Computed values

[r2SCAN] Pd4PtCu3 (Pmma): color coordinate L* = 84, a* = 0.00, CIELAB b* = 3, chroma C* = 3
[r²SCAN+rVV10] Sn6P2Se3S (C2/m): color coordinate L* = 85, a* = -4, CIELAB b* = -1, chroma C* = 4